{"compound": "NbMo2", "space_group": "#63", "method": "r2SCAN", "remark": "without LO-TO splitting", "ω_max(Γ) [cm-1]": 262}
{"compound": "Fr3RbTe2", "space_group": "P-4m2", "method": "r²SCAN+rVV10", "mean Bader charge on francium atoms [e]": 0.72, "mean Bader charge on rubidium atoms [e]": 0.78, "mean Bader charge on tellurium atoms [e]": -1.47}
{"compound": "Sc2Hf4C3S3", "space_group": "C2/c", "method": "r2SCAN", "Sc 3d electron count per atom (filled states)": 1.8, "barycentre of the filled part of the Sc 3d band referenced to the Fermi energy [eV]": -3.25, "Hf 5d electron count per atom (filled states)": 2.9, "C 2p electron count per atom (filled states)": 3.4, "barycentre of the filled part of the C 2p band referenced to the Fermi energy [eV]": -3.27, "S 3p electron count per atom (filled states)": 4.7}
{"compound": "perovskite CaSnO3", "system": "N_O, 8d site (0.2, 0.55, 0.7)", "method": "r²SCAN with HSE06 band edges", "spectral width of the emission at T = 300 K (h⁺ capture, initial q = -1) [eV]": 0.62}
{"compound": "A15 V3Au", "space_group": "#223", "system": "(001) in-plane biaxial strain of +2.4%, no out-of-plane cell relaxation", "method": "r2SCAN", "remark": "without LO-TO splitting", "ω_max(Γ) [cm-1]": 231}
{"compound": "Ba2Fe3IrAs4", "space_group": "C222", "method": "r2SCAN", "largest local moment [μ_B]": 2.90, "μ0M [T]": 0.11, "magnitude of the spin polarisation of the Fermi-level density of states [%]": 19, "energy gain of the FM state over the most stable alternative spin configuration [meV per magnetic atom]": -157}
{"compound": "Sr2Pt2Al3", "space_group": "#12", "method": "r2SCAN", "total DOS at the Fermi energy calculated with SOC [per eV per atom]": 0.38}
{"compound": "ZrRhPdIn", "space_group": "F-43m", "method": "r2SCAN", "average volume per atom [Å^3/atom]": 17.4}
{"compound": "C10H7F2MnO2", "space_group": "#2", "method": "r²SCAN+rVV10", "elastic stiffness C11 [GPa]": 22.7, "elastic stiffness C12 [GPa]": 9.2, "elastic stiffness C13 [GPa]": 6.7, "elastic stiffness C22 [GPa]": 22.1, "elastic stiffness C23 [GPa]": 8.7, "elastic stiffness C33 [GPa]": 27.6}
{"compound": "Nb2RhGa3", "space_group": "#194", "method": "r2SCAN", "DOS at the Fermi level [per eV per atom]": 0.47}
{"compound": "InTa(PO4)2(SO4)", "space_group": "#9", "method": "r2SCAN", "ΔE(VB1–VB2) [eV]": 0.00}
{"compound": "VMoCr2", "space_group": "#225", "method": "r2SCAN", "ε2 at 0.5 eV excluding the intraband (Drude) term": 43, "ε2 at 0.75 eV excluding the intraband (Drude) term": 24, "ε2 at 1 eV excluding the intraband (Drude) term": 23, "ε2 at 1.25 eV excluding the intraband (Drude) term": 22, "ε2 at 1.5 eV excluding the intraband (Drude) term": 20, "ε2 at 2 eV excluding the intraband (Drude) term": 33}
{"compound": "LaNi2In", "space_group": "#38", "method": "PBEsol", "E_form [eV/atom]": -0.35}
{"compound": "Y8SiTe4S3", "space_group": "#166", "method": "r²SCAN+rVV10", "average volume per atom [Å^3/atom]": 25.3}
{"compound": "GeSCl2", "space_group": "#52", "method": "HSE06", "computed minimum vertical gap between the valence and conduction bands [eV]": 4.29, "computed fundamental gap including spin–orbit effects [eV]": 4.20}
{"compound": "ErMoO4Cl", "space_group": "#12", "system": "H_i", "method": "r²SCAN with HSE06 band edges", "remark": "4f levels left out", "(+1/0) level relative to the valence band maximum [eV]": 2.62, "(+1/0) level's depth below the conduction band minimum [eV]": 1.14}
{"compound": "amorphous Zr0.7Ti0.3O1.71N0.19 on 4H-SiC", "method": "dielectric-dependent PBE0", "remark": "a learned potential made the glass", "computed Eg,ins [eV]": 4.453}
{"compound": "NbNiRhZn", "space_group": "#119", "method": "r2SCAN", "electric field gradient Vzz at Nb [×10²¹ V/m²]": 1.13, "(Vxx − Vyy)/Vzz at the Nb site": 0.00, "Nb quadrupolar coupling constant CQ (absolute value) [MHz]": 8.72, "highest-frequency Nb NQR line [MHz]": 1.45, "electric field gradient Vzz at Ni [×10²¹ V/m²]": -3.99, "(Vxx − Vyy)/Vzz at the Ni site": 0.00}
{"compound": "cubic CdS(111)A on Bi2Se3(0001)", "method": "r²SCAN+rVV10 with HSE06 band edges", "valence band offset ΔEv (positive if lower in Bi2Se3) [eV]": 0.35}
{"compound": "LaY5Sb6", "space_group": "C2/m", "system": "(010) surface, 6.5 Å film", "method": "PBEsol", "work function [eV]": 3.96}
{"compound": "Mg4Sb2O9", "space_group": "#165", "system": "Fe_Mg, 4d position, fractional coordinates 1/3, 2/3, 0.31", "method": "r²SCAN with HSE06 band edges", "spectral width of the emission at T = 300 K (h⁺ capture, initial q = 0) [eV]": 0.64}
{"compound": "RuIrCu2Al2", "space_group": "#42", "method": "optB88-vdW", "average volume per atom [Å^3/atom]": 14.1}
{"compound": "Mg2Rh", "space_group": "#63", "method": "r2SCAN", "electric field gradient Vzz at Rh [×10²¹ V/m²]": -4.00, "(Vxx − Vyy)/Vzz at the Rh site": 0.05}
{"compound": "VSnS3Se", "space_group": "P3m1", "method": "PBEsol+DMFT", "computed energy band gap [eV]": 0.00}